| Formula | Space group | Theory | Result |
|---|---|---|---|
| SrCaCr2O8 | I-4m2 | r²SCAN | mean phonon frequency (Sr) 154 cm-1; mean phonon frequency (Ca) 181 cm-1; mean phonon frequency (Cr) 454 cm-1; mean phonon frequency (O) 433 cm-1 |
| Li₄PbSnO₆ | #5 | r²SCAN | mean phonon frequency (Li) 283 cm-1; mean phonon frequency (Pb) 140 cm-1; mean phonon frequency (Sn) 208 cm-1; mean phonon frequency (O) 394 cm-1 |